SrCo₃Si₇ (R-3c) by r2SCAN => reflectance at 450 nm 50 %, reflectance at 550 nm 50 %, reflectance at 633 nm 50 %, reflectance at 650 nm 50 %
R-3c Al₆Ge₅(10-11) on an I-42d AgInTe₂(110) substrate by r2SCAN+rVV10 => minimum interfacial distance 2.56 Å